{"formula": "amorphous Si67La20Al13 oxide", "xc": "r2SCAN+rVV10", "remark": "a learned potential made the glass", "cv (harmonic, 500 K) [J g⁻¹ K⁻¹]": 0.723, "cv (harmonic, 600 K) [J g⁻¹ K⁻¹]": 0.765}
{"formula": "a-Ta0.39Ti0.33Zr0.28O2.195", "xc": "r2SCAN+rVV10", "remark": "a learned potential made the glass", "cv (harmonic, 500 K) [J g⁻¹ K⁻¹]": 0.478, "cv (harmonic, 600 K) [J g⁻¹ K⁻¹]": 0.495}